erbium (Er) in P63/mmc / GGA-PBE / K_0 44 GPa [lab value: bulk modulus 44 GPa (hcp, equation of state fit)]
RhPd3 in Cmmm / HSE / K_0 204 GPa
Zr3Ni2IrAl3 in P-62m / r²SCAN / K_0 154 GPa
SrScZrPt2 in I-4m2 / r²SCAN / K_0 95 GPa
2-MnP4 in P-1 / r²SCAN / K_0 143 GPa
HfTaMn2Ir2Al2 in P-4m2 / r²SCAN / K_0 176 GPa
MgMn3Te4 in P-4m2 / r²SCAN+rVV10 / K_0 41 GPa
Ba3InO in Pm-3m / r²SCAN+rVV10 / K_0 36 GPa
Ca6Sn2O in Fm-3m / SevenNet-l3i5+D3(BJ) (machine-learned potential) / K_0 42 GPa
K8Hg2In5VTe16 in Cmm2 / r²SCAN+rVV10 / K_0 22 GPa
Y2ScPt6Pd3 in C2/m / GGA-PBEsol / K_0 187 GPa
BaSrNb4O12 in P2/m / GGA-PBEsol / K_0 124 GPa
Cu3SnO4 in Cm / r²SCAN / K_0 72 GPa
η-Hf3N2 in R-3m / r²SCAN / K_0 223 GPa
Y2Ni3IrGa4 in P-4m2 / r²SCAN / K_0 131 GPa
BaCuZnGe2 in I-4m2 / r²SCAN+rVV10 / K_0 70 GPa